Simulation summary

Crystal & Space group & Method & Result \\
\hline
V$_{2}$Rh$_{5}$Ga & Pbam & r2SCAN & average volume of vanadium atoms by Bader partitioning 9.3 Å3; average volume of rhodium atoms by Bader partitioning 15.7 Å3; average volume of gallium atoms by Bader partitioning 11.3 Å3 \\
CdAsBr & P21/m & r²SCAN+rVV10 & average volume of cadmium atoms by Bader partitioning 22.5 Å3; average volume of arsenic atoms by Bader partitioning 26.9 Å3; average volume of bromine atoms by Bader partitioning 36.6 Å3 \\
Co$_{3}$CuAl$_{4}$ & P4/mmm & r2SCAN & average volume of cobalt atoms by Bader partitioning 18.3 Å3; average volume of copper atoms by Bader partitioning 17.0 Å3; average volume of aluminum atoms by Bader partitioning 5.6 Å3 \\
alpha-phosphorus(V) nitride & C2/c & r2SCAN & average volume of phosphorus atoms by Bader partitioning 3.5 Å3; average volume of nitrogen atoms by Bader partitioning 17.5 Å3 \\
BaRhInSn & R3m & r2SCAN & average volume of barium atoms by Bader partitioning 30.6 Å3; average volume of rhodium atoms by Bader partitioning 25.9 Å3; average volume of indium atoms by Bader partitioning 28.7 Å3; average volume of tin atoms by Bader partitioning 28.5 Å3 \\
V$_{3}$CrGa$_{2}$C$_{2}$ & P3m1 & r2SCAN & average volume of vanadium atoms by Bader partitioning 9.4 Å3; average volume of chromium atoms by Bader partitioning 9.8 Å3; average volume of gallium atoms by Bader partitioning 17.5 Å3; average volume of carbon atoms by Bader partitioning 10.3 Å3 \\
MnRuSn$_{4}$ & I4/mcm & r2SCAN & average volume of manganese atoms by Bader partitioning 14.0 Å3; average volume of ruthenium atoms by Bader partitioning 19.5 Å3; average volume of tin atoms by Bader partitioning 22.8 Å3 \\
TlNpO(PO$_{4}$) & C2/c & r²SCAN+U & average volume of thallium atoms by Bader partitioning 28.5 Å3; average volume of neptunium atoms by Bader partitioning 17.0 Å3; average volume of phosphorus atoms by Bader partitioning 2.9 Å3; average volume of oxygen atoms by Bader partitioning 15.9 Å3 \\
C$_{8}$H$_{20}$Ga$_{2}$O$_{2}$ & P-1 & r²SCAN+rVV10 & average volume of gallium atoms by Bader partitioning 12.1 Å3; average volume of hydrogen atoms by Bader partitioning 7.3 Å3; average volume of carbon atoms by Bader partitioning 11.7 Å3; average volume of oxygen atoms by Bader partitioning 12.8 Å3 \\
GdTa$_{3}$O$_{9}$ & C2/m & r2SCAN & average volume of gadolinium atoms by Bader partitioning 14.3 Å3; average volume of tantalum atoms by Bader partitioning 8.9 Å3; average volume of oxygen atoms by Bader partitioning 12.4 Å3 \\
CrNiGe & P-62m & r2SCAN & average volume of chromium atoms by Bader partitioning 11.3 Å3; average volume of nickel atoms by Bader partitioning 12.6 Å3; average volume of germanium atoms by Bader partitioning 16.1 Å3 \\
PaICl & C2/m & r²SCAN+rVV10 & average volume of protactinium atoms by Bader partitioning 24.3 Å3; average volume of iodine atoms by Bader partitioning 38.1 Å3; average volume of chlorine atoms by Bader partitioning 25.3 Å3 \\
η2-CuAl & - & r2SCAN & average volume of copper atoms by Bader partitioning 18.3 Å3; average volume of aluminum atoms by Bader partitioning 9.0 Å3 \\
Rb$_{2}$AsCl$_{3}$F$_{2}$ & P-1 & r²SCAN+rVV10 & average volume of rubidium atoms by Bader partitioning 26.3 Å3; average volume of arsenic atoms by Bader partitioning 13.7 Å3; average volume of chlorine atoms by Bader partitioning 31.4 Å3; average volume of fluorine atoms by Bader partitioning 15.8 Å3 \\
Zr$_{3}$SnS & Pnma & r2SCAN & average volume of zirconium atoms by Bader partitioning 17.4 Å3; average volume of tin atoms by Bader partitioning 30.7 Å3; average volume of sulfur atoms by Bader partitioning 20.9 Å3 \\
K$_{2}$Tl$_{2}$IrO$_{6}$ & C2/m & r2SCAN & average volume of potassium atoms by Bader partitioning 19.3 Å3; average volume of thallium atoms by Bader partitioning 18.3 Å3; average volume of iridium atoms by Bader partitioning 11.8 Å3; average volume of oxygen atoms by Bader partitioning 14.3 Å3 \\
C$_{15}$H$_{10}$BrFO & P-1 & r²SCAN+rVV10 & average volume of carbon atoms by Bader partitioning 10.4 Å3; average volume of hydrogen atoms by Bader partitioning 5.9 Å3; average volume of oxygen atoms by Bader partitioning 18.0 Å3; average volume of bromine atoms by Bader partitioning 35.6 Å3; average volume of fluorine atoms by Bader partitioning 16.8 Å3 \\
CeAgH$_{2}$Br$_{8}$ & P-1 & r²SCAN+rVV10 & average volume of silver atoms by Bader partitioning 18.0 Å3; average volume of cerium atoms by Bader partitioning 18.6 Å3; average volume of hydrogen atoms by Bader partitioning 5.2 Å3; average volume of bromine atoms by Bader partitioning 36.8 Å3 \\
InAlO3 & R-3 & r2SCAN & average volume of indium atoms by Bader partitioning 11.5 Å3; average volume of aluminum atoms by Bader partitioning 3.3 Å3; average volume of oxygen atoms by Bader partitioning 12.6 Å3 \\
Zr$_{2}$Ir$_{4}$Zn$_{3}$ & C2/m & r2SCAN & average volume of zirconium atoms by Bader partitioning 12.0 Å3; average volume of iridium atoms by Bader partitioning 19.9 Å3; average volume of zinc atoms by Bader partitioning 11.8 Å3 \\
MnP$_{2}$O$_{7}$ & P2$_{1}$/c & r²SCAN+U & average volume of manganese atoms by Bader partitioning 6.5 Å3; average volume of phosphorus atoms by Bader partitioning 2.8 Å3; average volume of oxygen atoms by Bader partitioning 14.5 Å3 \\
ZrCoZn$_{2}$ & Pmmn & r2SCAN & average volume of zirconium atoms by Bader partitioning 14.7 Å3; average volume of cobalt atoms by Bader partitioning 16.5 Å3; average volume of zinc atoms by Bader partitioning 14.9 Å3 \\
Eu$_{6}$CrSi$_{2}$S$_{14}$ & P3 & r2SCAN & average volume of europium atoms by Bader partitioning 18.1 Å3; average volume of chromium atoms by Bader partitioning 9.7 Å3; average volume of silicon atoms by Bader partitioning 5.3 Å3; average volume of sulfur atoms by Bader partitioning 27.3 Å3 \\
Cs$_{2}$Rb$_{3}$InBr$_{6}$ & C2/m & r²SCAN+rVV10 & average volume of cesium atoms by Bader partitioning 39.8 Å3; average volume of rubidium atoms by Bader partitioning 29.8 Å3; average volume of indium atoms by Bader partitioning 35.2 Å3; average volume of bromine atoms by Bader partitioning 47.3 Å3 \\